SrRuVO$_{6}$ (strontium ruthenium vanadium oxide) (#143) / r²SCAN / paramagnetic Curie temperature θ$_{p}$ -56 K
distorted inverse spinel lithium copper vanadate / r2SCAN+U / paramagnetic Curie temperature θ$_{p}$ 10 K [observed: Curie-Weiss temperature -30 K (orthorhombically distorted spinel, fit above 100 K)]
V6CrPt (Amm2) / r²SCAN / paramagnetic Curie temperature θ$_{p}$ -413 K
vanadium(III) oxyfluoride (#14) / r2SCAN+U / paramagnetic Curie temperature θ$_{p}$ -44 K [observed: VOF (rutile, P42/mnm): Curie-Weiss temperature -10 K]
BaMn3(P2O7)2 (P21/c) / r2SCAN+U / paramagnetic Curie temperature θ$_{p}$ -14 K
NaSrRu$_{2}$O$_{8}$ (sodium strontium ruthenium oxide) (#82) / r²SCAN / paramagnetic Curie temperature θ$_{p}$ -2.7 K
Y$_{2}$Sc$_{6}$Zr intermetallic (#191) / r²SCAN / paramagnetic Curie temperature θ$_{p}$ 23 K
Sr$_{2}$BiRuO$_{6}$ (strontium bismuth ruthenium oxide) (#14) / r²SCAN / paramagnetic Curie temperature θ$_{p}$ -150 K